Calculated properties

formula & symmetry & system & functional & remark & result & experiment \\
\hline
AlB$_{2}$N$_{2}$P & P3m1 & - & r²SCAN & - & calculated bandgap 0.62 eV & - \\
BaLaCoSe$_{4}$ & I4mm & - & PBEsol+DMFT & - & largest long-lived d-shell local moment in the paramagnetic state 0.666 μB; highest instantaneous on-site magnetic moment of the d electrons 1.508 μB; quasi-particle mass in units of the bare band mass 1.705 & - \\
Ta4V2Si5 & Ibam & - & r²SCAN & - & V-site V$_{zz}$ 4.66 ×10²¹ V/m²; EFG asymmetry (V) 0.99; V quadrupolar coupling constant C$_{Q}$ (absolute value) 5.86 MHz; highest V NQR frequency 1.12 MHz & - \\
Bi5O7(NO3) & P21/c & O vacancy, site 4e at 0.48 0.74 0.72 & r2SCAN with HSE06 band edges & further charges may be stable & (+2/0) level relative to the valence band maximum 2.48 eV; (+2/0) level's depth below the conduction band minimum 1.44 eV & - \\
silver(I) cyanide & R3m & - & rev-vdW-DF2 & - & calculated minimum direct band gap 3.486 eV & - \\
hexagonal Rb3Sb & P63/mmc & - & r2SCAN+rVV10 & - & bulk elastic modulus 12 GPa & - \\
Cd$_{2}$TeSe & P-4m2 & - & r2SCAN+rVV10 & - & Cd-site V$_{zz}$ -0.62 ×10²¹ V/m²; EFG asymmetry (Cd) 0.11; Te-site V$_{zz}$ 6.44 ×10²¹ V/m²; EFG asymmetry (Te) 0.00; Se-site V$_{zz}$ -4.59 ×10²¹ V/m²; EFG asymmetry (Se) 0.00 & - \\
Ti$_{2}$V$_{2}$Ir & I4/mmm & - & MACE-MPA-0 (machine-learned potential) & - & C$_{44}$ 55.73 GPa; Poisson's ratio from the Hill-averaged bulk and shear moduli 0.338; longitudinal sound velocity v$_{l}$ (polycrystalline) 5.536 km s⁻¹; polycrystalline transverse sound velocity 2.738 km s⁻¹; Debye temperature from elastic constants 374.0 K & - \\
anatase HfO2 & I41/amd & at 300 K & r²SCAN & - & third-order force as a percentage of the second-order force for classical thermal displacements 13; percentage contribution of four-phonon processes to the scattering of heat-carrying phonons 8; percentage of κ$_{lat}$ carried by phonon coherences 2 & - \\
Ba$_{2}$Ni$_{2}$ClF$_{7}$ & P2$_{1}$/m & - & r2SCAN+U & - & E$_{f}$ -3.13 eV per atom & - \\
LaCsSe$_{2}$ & R-3m & - & PET-OMat-S (machine-learned potential) & without LO-TO splitting & highest Γ-point phonon frequency 156 cm^-1 & - \\
Cr$_{3}$In & Pm-3n & - & PBEsol+DMFT & - & largest long-lived d-shell local moment in the paramagnetic state 0.397 μB; highest instantaneous on-site magnetic moment of the d electrons 2.150 μB; quasi-particle mass in units of the bare band mass 1.491 & - \\
bismuth scandium oxide & R3c & - & HSE & - & magnetic moment per atom 0.00 Bohr magnetons per atom & - \\
SrLaAuTe2Se & Cmcm & - & r2SCAN+rVV10 & - & average QTAIM charge of Sr 1.51 e; average QTAIM charge of La 1.76 e; average QTAIM charge of Au -0.35 e; average QTAIM charge of Te -0.96 e; average QTAIM charge of Se -1.00 e & - \\
Cd(SH)I & Pmn21 & - & r2SCAN+rVV10 & - & hole mass along the a-axis 0.35 mₑ; hole effective mass along the c axis 1.8 mₑ; hole effective mass along b 4.3 mₑ & - \\
elpasolite Cs2NaBiF6 & Fm-3m & - & r²SCAN & - & bulk elastic modulus 37 GPa & - \\
P63mc GaN(11-20) on I41/amd TiO2(101), fit 2 & - & - & r2SCAN+rVV10 with HSE06 band edges & - & valence band offset ΔE$_{v}$ (positive if lower in the substrate) 2.08 eV; conduction band offset ΔE$_{c}$ (positive if lower in the substrate) 1.68 eV & the interface of GaN with TiO2: valence band offset 0.09 eV (GaN's edge is the higher, oxidised Ti film, XPS), conduction band offset 0.34 eV (GaN's edge is the higher, oxidised Ti film, XPS) \\
TiGe2 & P21/m & - & r²SCAN & - & bulk elastic modulus 116 GPa & - \\
Zr$_{2}$S$_{3}$ & R-3 & - & r²SCAN & - & second-order elastic constant C$_{15}$ 3.1 GPa & - \\
NbSe$_{2}$Cl$_{2}$ & - & 2D form, -1% uniaxial strain in its plane, at right angles to a shortest lattice vector & HSE & - & calculated minimum direct band gap 2.198 eV; E$_{strain}$ 0.827 meV atom⁻¹; 2D uniaxial stress σ (positive in tension) -0.610 N/m & - \\
HfTiSi & P-62m & - & r²SCAN & - & average QTAIM charge of Hf 1.17 e; average QTAIM charge of Ti 1.02 e; average QTAIM charge of Si -2.19 e & - \\
ScInS$_{3}$ & P2/m & - & mBJ & - & calculated minimum direct band gap 1.540 eV & - \\
ScSbSe$_{3}$ & R3m & - & r²SCAN & - & powder SHG coefficient 156 pm/V; max. d$_{SHG}$ (all polarizations parallel) 220 pm/V; Miller δ 0.112 pm/V & - \\
La$_{6}$FeGe$_{2}$S$_{14}$ & P3 & - & r²SCAN & - & fully spin-polarised energy range at the top of the valence band 0.67 eV; fully spin-polarised energy range at the bottom of the conduction band 0.50 eV & - \\